With SevenNet-0 (machine-learned potential), we obtain for Au replacing Pb (6-fold site) in PbS (space group P21/m) (1/16 substitution) a ΔE_sub of 1.06 eV. With SevenNet-0 (machine-learned potential), we obtain for H replacing O (site 2 of 3) in CaSeO3 (space group P21/c) (1/24 substitution) a ΔE_sub of 2.73 eV. Calculations on Nb replacing Sc (next to 10 In and 2 Sc) in In7Sc3 (space group P-1) (1/9 substitution) with r2SCAN yield a ΔE_sub of 1.34 eV. Calculations on N replacing S in 1T-NbS2 (space group P-3m1) (1/18 substitution) with rVV10 yield a ΔE_sub of 0.83 eV. With PET-OMat-S (machine-learned potential), we obtain for Rh replacing Co in Co2La2Mg (space group P4/mbm) (1/12 substitution) (remark: doubtful: it relaxed to a cell whose proportions differ from the given one's by over 8%) a ΔE_sub of -1.26 eV. With r²SCAN+D3(BJ), we obtain for Br replacing Se (site 3 of 3) in Ga4Se3S (space group Pmc21) (1/12 substitution) a ΔE_sub of 1.19 eV. With HSE06, we obtain for O replacing N (site 1 of 3) in Zr7C2N5 (space group P-1) (1/10 substitution) a ΔE_sub of -1.56 eV. With PBEsol, we obtain for Fe replacing Cu in CuRh5Sc2B2 (space group P4/mbm) (1/4 substitution) a ΔE_sub of 0.03 eV.